{"formula": "Zr2PTe2", "sg": "R-3m", "xc": "r²SCAN+rVV10", "intraband plasma frequency [eV]": 3.64, "vF,rms [×10⁵ m/s]": 6.21, "ρλ [×10⁻¹⁶ Ω m²]": 23.5, "minimum unscreened plasma frequency [eV]": 1.93, "highest plasma frequency ωp in any direction [eV]": 4.25, "resistivity–mean free path product along the best axis [×10⁻¹⁶ Ω m²]": 17.2}
{"formula": "La2PtGe", "sg": "P21/m", "xc": "DFT (r2SCAN)", "V/N [Å3/atom]": 26.7}
{"formula": "a-Ge40As26Se34 (at.%)", "xc": "r²SCAN+rVV10", "remark": "a learned potential made the glass", "harmonic lattice specific heat CV at 100 K [J/(g K)]": 0.221, "harmonic lattice specific heat CV at 150 K [J/(g K)]": 0.270, "harmonic lattice specific heat CV at 200 K [J/(g K)]": 0.293, "harmonic lattice specific heat CV at 250 K [J/(g K)]": 0.306, "harmonic lattice specific heat CV at 300 K [J/(g K)]": 0.313, "harmonic lattice specific heat CV at 400 K [J/(g K)]": 0.321}
{"formula": "monoclinic ZrO2", "sg": "P21/c", "case": "Si on Zr's site next to interstitial F", "xc": "DFT (r2SCAN)", "remark": "some electrons of Si_Zr–F_i(-3) may be the host's own; Si_Zr–F_i can rearrange into a lower defect", "ε(−/3−) − Ev [eV]": 4.37}
{"formula": "antimonselite (antimony triselenide)", "xc": "MACE-MPA-0+D3(BJ) (machine-learned potential)", "min. optical phonon freq. at Γ (imag. as negative) [cm-1]": 17.74}
{"formula": "Cu2CdCl4", "sg": "P-42m", "xc": "hybrid DFT (HSE06)", "calculated smallest valence-to-conduction band separation at the same k-point [eV]": 2.52, "crystallographic density Dx [g/cm3]": 3.68, "decomposition energy (negative if stable) [meV/atom]": 21}
{"formula": "IrGe4", "sg": "Ccce", "xc": "DFT (r2SCAN)", "CIE L*": 77, "color coordinate a*": 1, "CIE b*": 0.00, "CIELAB chroma": 1}
{"formula": "Pd2Pt7CuSb2", "sg": "Cmmm", "xc": "DFT (r2SCAN)", "R at λ = 450 nm [%]": 62, "R at λ = 550 nm [%]": 63, "R at λ = 633 nm [%]": 64, "R at λ = 650 nm [%]": 64}
{"formula": "PdPt6Ag", "sg": "Amm2", "xc": "DFT (r2SCAN)", "absorption cross section per particle volume (C_abs/V) for a small sphere immersed in water, 400 to 700 nm [μm²/μm³]": 15, "absorption cross section per particle volume (C_abs/V) for a small sphere immersed in water, 700 to 1350 nm [μm²/μm³]": 2.4}
{"formula": "Sc3ZrC3O", "sg": "Pm-3m", "case": "spin-orbit: if heavy", "xc": "isotropic Eliashberg theory in r²SCAN", "r2SCAN superconducting transition temperature from isotropic Eliashberg theory including any spin-orbit correction [K]": 2.2}
{"formula": "CeTiN2", "sg": "C2/m", "xc": "DFT (r2SCAN)", "remark": "the magnetic order is undecided", "maximum local magnetic moment [μ_B]": 0.09, "net magnetization [T]": 0.03, "magnitude of the spin polarisation of the Fermi-level density of states [%]": 12, "lowest energy among non-FM spin configurations, referenced to FM [meV per magnetic atom]": 0.0}
{"formula": "Na6InSn2", "sg": "R-3m", "xc": "DFT (r2SCAN)", "real part of the dielectric constant at a wavelength of 633 nm": 1.9, "imaginary relative permittivity (2nk) at 633 nm": 12}
{"formula": "Sc2HfCu", "sg": "P4/mmm", "case": "+0.5% uniaxial strain along [001]", "xc": "DFT (r2SCAN)", "remark": "without LO-TO splitting", "highest Γ-point phonon frequency [cm-1]": 187}
{"formula": "TiPt5Si", "sg": "P4/mmm", "xc": "DFT (r2SCAN)", "EFG Vzz (Ti) [×10²¹ V/m²]": 0.43, "electric field gradient asymmetry η at the titanium nucleus": 0.00, "Ti quadrupolar coupling constant CQ (absolute value) [MHz]": 2.57, "Ti NQR frequency ν_NQR (highest line) [MHz]": 0.550, "electric field gradient asymmetry η at the silicon nucleus": 0.00}
{"formula": "Y4Pd12P", "sg": "Im-3m", "xc": "DFT (r2SCAN)", "shear modulus G [GPa]": 38.5, "Young's modulus of elasticity [GPa]": 106, "Poisson's ratio ν": 0.38, "crystallographic density Dx [g/cm3]": 9.47, "bulk modulus [GPa]": 142, "universal anisotropy index (5G_V/GR + KV/KR − 6)": 0.01}
{"formula": "ScSnF7", "sg": "P2_1/c", "xc": "DFT (r2SCAN)", "ΔE_hull [meV/atom]": 0.0, "cohesive energy (E_coh) [eV atom⁻¹]": 4.88, "crystallographic density Dx [g/cm3]": 4.20, "ΔEf with SOC [eV atom⁻¹]": -3.380}